Computed values

When monoclinic Li₄CoCr₃O₈ (P2/m) is calculated with r2SCAN+U, the volume of the unit cell is 136.5 Å³, the number of formula units Z is 1 and the volume per atom is 8.530 Å³.
We ran r2SCAN+rVV10 on tetragonal Pr₂BeSb₄ (P4̄m2) and found that its unit cell volume (7 atoms) is 184.9 Å³ and its volume per atom is 26.42 Å³.
We ran r²SCAN on hexagonal ZrFe₃Ge₂ (P6₃/mmc) and found that its unit-cell volume is 175.1 Å³ and its number of atoms in the cell is 12.
When TaTiRu4Rh2 (P4/mmm) is calculated with PET-OMat-S (machine-learned potential), the unit cell volume (Z = 1) is 116.2 Å³.
We ran r²SCAN on tetragonal Hf₃SnO₈ (P4̄m2) and found that its cell volume V (Z = 1) is 133.2 Å³ and its volume per atom is 11.10 Å³.
We ran PBEsol on tetragonal RbLiCdSe₂ (I4̄m2) and found that its volume of the unit cell (Z = 2) is 261.8 Å³.
When HTaO3 (R-3c) is calculated with PBEsol, the unit cell volume (hexagonal axes, 30 atoms) is 267.1 Å³.
When orthorhombic ZnAlON (Pna2₁) is calculated with r²SCAN, the cell volume is 177.1 Å³ and the number of atoms in the cell is 16.
We ran PBEsol on monoclinic NiAs₂ (C2/c) and found that its volume of the unit cell (12 atoms) is 204.7 Å³ and its volume per atom is 17.06 Å³.
When orthorhombic MoRhAg (Imm2) is calculated with PET-OMat-S (machine-learned potential), the unit cell volume is 93.22 Å³ and the number of atoms in the cell is 6.
When CaMg2Bi2 (Fmmm) is calculated with HSE06, the unit-cell volume (20 atoms) is 592.7 Å³ and the volume per atom is 29.63 Å³.
When monoclinic Er₁₁Fe₄P₆ (C2/m) is calculated with PBE, the unit cell volume (Z = 2) is 848.4 Å³.
When cerussite (PbCO₃) (Pnma) is calculated with BLYP, the cell volume is 294.8 Å³ and the number of formula units Z is 4.
We ran PBEsol on orthorhombic AuAgGa₄ (Pmn2₁) and found that its conventional cell volume (12 atoms) is 211.0 Å³ and its volume per atom is 17.58 Å³.
We ran r²SCAN on tetragonal Zr₂MnIr₅B₂ (P4/mbm) and found that its unit-cell volume (20 atoms) is 276.4 Å³.
We ran r²SCAN on cubic Sc₂Ni₂S₇ (Fd3̄m) and found that its conventional cell volume is 1537 Å³ and its number of formula units Z is 8.
We ran PET-OMat-S (machine-learned potential) on rhombohedral Ti₄Pt₃NiGe₄ (R3m) and found that its volume of the conventional unit cell (hexagonal axes) is 621.4 Å³ and its number of formula units Z is 3.
When trigonal Rb₂MgCrH₆ (P3̄m1) is calculated with LAK, the cell volume is 159.8 Å³, the number of atoms in the cell is 10 and the volume per atom is 15.98 Å³.
When tetragonal WGeSi (I4mm) is calculated with PET-OMat-S (machine-learned potential), the volume of the conventional unit cell (Z = 2) is 87.20 Å³.
When orthorhombic Hg₄BrCl₅I₂ (Fmm2) is calculated with rVV10, the cell volume (48 atoms) is 1507 Å³.
We ran r²SCAN on tetragonal Pd₄Se (P4̄2₁c) and found that its unit-cell volume (Z = 2) is 158.2 Å³.
We ran r²SCAN on rhombohedral CdGaAsS (R3m) and found that its conventional cell volume (hexagonal axes, 12 atoms) is 287.0 Å³.
We ran LDA on Nb2HfCN2 (I4/mmm) and found that its volume of the conventional unit cell (12 atoms) is 129.9 Å³.
When orthorhombic BaCa (Cmmm) is calculated with PBEsol, the cell volume V (4 atoms) is 192.8 Å³ and the volume per atom is 48.19 Å³.
When orthorhombic CuMnSbS₄ (Imma) is calculated with r²SCAN, the cell volume is 549.9 Å³ and the number of atoms in the cell is 28.
When cubic Ta₂CrRu (Fm3̄m) is calculated with LDA, the unit cell volume is 232.6 Å³, the number of formula units Z is 4 and the volume per atom is 14.54 Å³.
We ran PBEsol on tetragonal Hf₈Al (I4/mmm) and found that its unit-cell volume is 373.5 Å³ and its number of formula units Z is 2.
When tetragonal Rb₂NaCrF₅ (P4/mmm) is calculated with r2SCAN+U+rVV10, the unit cell volume is 150.8 Å³ and the number of formula units Z is 1.
When ZrNBr (R-3m) is calculated with r2SCAN+rVV10, the cell volume (hexagonal axes, 18 atoms) is 337.0 Å³.
We ran r²SCAN on tetragonal NiAuCu₂In₈ (I4/mmm) and found that its unit cell volume is 506.8 Å³, its number of formula units Z is 2 and its volume per atom is 21.12 Å³.
When rhombohedral WNi₂Si₃ (R3m) is calculated with r²SCAN, the conventional cell volume (hexagonal axes, 18 atoms) is 245.5 Å³.
When orthorhombic Si₂ON₂ (Cmc2₁) is calculated with r2SCANh, the unit cell volume (20 atoms) is 236.0 Å³ and the volume per atom is 11.80 Å³.